Computed values

DFT-PBEsol predicts that Na2HfBr2I4 (space group C2/m, monoclinic) has a unit cell volume of 657.1 Å³ and a number of formula units Z of 2. r2SCANh gives TaGaF6 (space group Fm-3m, cubic) a volume of the unit cell of 744.8 Å³ and a number of atoms in the cell of 32. DFT-PBEsol predicts that Sn3Si13 (space group R3m, rhombohedral) has a conventional cell volume (hexagonal axes) of 1078 Å³, a number of formula units Z of 3 and a volume per atom of 22.45 Å³. Stillinger-Weber (force field) gives Hg4Cd4Se4TeS3 (space group Imm2, orthorhombic) a cell volume V of 878.3 Å³ and a number of formula units Z of 2. PBE+U gives cubic perovskite KNiF3 a unit cell volume of 68.90 Å³, a number of formula units Z of 1 and a volume per atom of 13.78 Å³. DFT-r2SCAN gives ZrOs3 (space group Pm-3m, cubic) a volume of the conventional unit cell of 62.36 Å³ and a number of formula units Z of 1. DFT-r2SCAN gives Y2MgCu2 (space group P4/mbm, tetragonal) a unit cell volume of 215.8 Å³, a number of formula units Z of 2 and a volume per atom of 21.58 Å³. r2SCAN+rVV10 predicts that PbCN2 (space group C2/m) has a volume of the conventional unit cell (32 atoms) of 518.4 Å³ and a volume per atom of 16.20 Å³. B3LYP predicts that Ba15LaAcSn15O48 (space group R3m, rhombohedral) has a unit cell volume (hexagonal axes) of 3564 Å³ and a number of formula units Z of 3. DFT-PBE gives rock-salt NbC a volume of the conventional unit cell (8 atoms) of 91.52 Å³ and a volume per atom of 11.44 Å³. DFT-r2SCAN gives V4Ir2CN (space group P-3m1, trigonal) a volume of the unit cell of 90.40 Å³ and a number of atoms in the cell of 8. DFT-r2SCAN gives NbRuNiSi3 (space group R3m, rhombohedral) a cell volume (hexagonal axes, Z = 3) of 271.4 Å³. DFT-PBE predicts that Tm3Co3Hg8Ga (space group P4/mmm, tetragonal) has a unit cell volume (Z = 1) of 309.3 Å³. r2SCAN+rVV10 predicts that Cs2KLuAs2 (space group Ibam, orthorhombic) has a conventional cell volume (Z = 4) of 890.2 Å³ and a volume per atom of 37.09 Å³. optB88-vdW gives KLaTi2O6 (space group Amm2) a unit-cell volume of 242.7 Å³ and a number of formula units Z of 2. r2SCAN+rVV10 predicts that RhSb3 (space group Im-3) has a conventional cell volume (32 atoms) of 798.1 Å³. MACE-MPA-0 (machine-learned potential) gives Ga4AlIn3P8 (space group R3m) a unit cell volume (hexagonal axes) of 1107 Å³ and a number of formula units Z of 3. MS1 predicts that Sc6As4TeS (space group C2/m, monoclinic) has a cell volume (24 atoms) of 505.0 Å³ and a volume per atom of 21.04 Å³. DFT-HSE06 predicts that ScAl3C3 (space group P6_3/mmc, hexagonal) has a volume of the unit cell (Z = 2) of 161.3 Å³. DFT-PBE gives Pb2SSe (space group R-3m, rhombohedral) a unit cell volume (hexagonal axes) of 342.0 Å³ and a number of atoms in the cell of 12. DFT-r2SCAN predicts that LiC2S2 (space group C2/m, monoclinic) has a volume of the unit cell (Z = 4) of 372.5 Å³ and a volume per atom of 18.62 Å³. DFT-r2SCAN predicts that TaRe3 (space group P2/m) has a volume of the conventional unit cell of 61.82 Å³ and a number of atoms in the cell of 4. DFT-r2SCAN gives ScGe3N5 (space group P21/m) a unit-cell volume (72 atoms) of 882.0 Å³ and a volume per atom of 12.25 Å³. DFT-HSE06 gives Hf4FeNi (space group P4/mmm) a volume of the conventional unit cell of 106.8 Å³ and a number of formula units Z of 1.